When BiLaSb2 in P4/mmm is calculated with r²SCAN+rVV10, the average volume per atom is 29.1 Å3/atom.
We ran HSE on Zn3Ga2Cr12Se24 in I-4m2 and found that its calculated electronic band gap is 0.79 eV.